Task: estimate the DFT (r2SCAN) result for Bi<sub>4</sub>NiPb<sub>2</sub> (space group I4/mmm).
Answer: volume of the conventional unit cell 947.8 Å³ and number of atoms in the cell 28

Q: What does PET-MAD-S 1.6 (machine-learned potential) give for In<sub>2</sub>SeTe (space group P4/mmm)?
A: The volume of the conventional unit cell is 104.2 Å³ and the number of formula units Z is 1.

Task: estimate the DFT (r2SCAN) result for BiInS<sub>2</sub> (space group R3m).
Answer: volume of the conventional unit cell (hexagonal axes) 332.9 Å³, number of formula units Z 3 and volume per atom 27.75 Å³

Task: estimate the DFT-PBEsol result for cubic barium stannate.
Answer: volume of the conventional unit cell (Z = 1) 70.70 Å³ and volume per atom 14.14 Å³

Task: estimate the mBEEF result for TiAg2F8 (space group P-3m1).
Answer: volume of the conventional unit cell 156.5 Å³ and number of atoms in the cell 11

Q: What does HISS give for Ge<sub>2</sub>PbSn (space group P3m1)?
A: The volume of the conventional unit cell is 353.3 Å³, the number of atoms in the cell is 12 and the volume per atom is 29.44 Å³.

Task: estimate the HSE06+D3 result for ordered ZnSn<sub>0.5</sub>Si<sub>0.5</sub>As<sub>2</sub> (space group I-42m).
Answer: volume of the conventional unit cell 359.2 Å³, number of atoms in the cell 16 and volume per atom 22.45 Å³

Q: What does DFT (r2SCAN) give for hafnium indium carbide MAX phase?
A: The volume of the conventional unit cell (8 atoms) is 140.7 Å³.